Simulation summary

* ZnAsF₅ [C2/c]: DFT-HSE06 calculated band gap 6.53 eV
* PbCrTcO₆ [P312]: DFT-HSE06 calculated band gap 0.53 eV
* NiAsF [P21]: DFT-HSE06 calculated band gap 0.69 eV
* ThOs₄B₄ [P4₂/n]: DFT-HSE06 calculated band gap 0.00 eV
* Fr₂NaTbBr₆ [Fm-3m]: DFT-HSE06 (remark: 4f levels left out) calculated band gap 5.51 eV
* YRu₂Sb [Fm-3m]: DFT-HSE06 calculated band gap 0.17 eV
* IrSiTe [P2₁/c]: DD-r²SCANH with spin-orbit coupling calculated band gap 1.40 eV
* GdZrF₇ [P2₁]: DFT-HSE06 calculated band gap 8.53 eV
* Ca8As5Br [I-4]: DFT-HSE06 calculated band gap 2.10 eV
* Sn₃O₂F₂ [Fdd2]: r²SCAN+rVV10 calculated band gap 1.31 eV
* La(OH)₂Cl [Pnma]: DFT-HSE06 calculated band gap 6.33 eV
* Ca₅PdPt₄ [P4/mmm]: DFT-r2SCAN calculated band gap 0.00 eV
* Zr₄O₅N₂ [Fmm2]: DFT-HSE06 calculated band gap 3.81 eV
* TiNb2 [Cmcm], +2% biaxial strain in the (100) plane, other dimensions held: DFT-HSE06 calculated band gap 0.00 eV
* Ge₆SnTe₈ [R-3]: r²SCAN50 (remark: doubtful) calculated band gap 1.77 eV
* Ba₃Cu₂PuO₉ [C2/m]: DFT-HSE06 calculated band gap 1.91 eV